First-principles data

With r2SCAN, we obtain for Mg in an interstitial position in Lu4Al2O9 (LuAM) (space group P21/c) (remark: with the framework broken) a binding energy of a single interstitial Mg atom of -2.48 eV.

With PBEsol, we obtain for Ag2In4Ni2BiSb3 (space group C2) a ΔHf of 0.0 eV per atom.

With r²SCAN+rVV10 with HSE06 band edges, we obtain for a hexagonal Re (10-11) contact to tetragonal AgAuF4 (101) (remark: this method failed a lab check: a barrier's change between two metals on one substrate) an electron Schottky barrier of 1.00 eV and a hole Schottky barrier of 1.30 eV.

With r2SCAN, we obtain for the ZrAuZnSn(001) surface (space group Pmmm) (outermost layer ZrSn, subsurface AuZn) an electron work function of 3.7 eV.

Calculations on NaMoTl2F6 (space group Fm-3m) (+2% biaxial strain in the (111) plane, other dimensions held) with HSE06 yield a mean distance to the closest neighbouring atom of 2.298 angstrom, a smallest first-neighbour distance of sodium of 2.354 angstrom and a first-shell Na bond distance (max.) of 2.354 angstrom.

With r2SCAN, we obtain for LiNb8O10 (space group I41/amd) an imaginary part of the interband dielectric function at 3 eV of 12 and an imaginary part of the interband dielectric function at 5 eV of 8.2.

Calculations on Co3O2(TeO3) (space group P-1) with r²SCAN+U+rVV10 yield a ΔHf of -1.2 eV per atom.

With HSE06, we obtain for Sr3TaP3O (space group Pnma) a theoretical band-gap energy of 2.0 eV.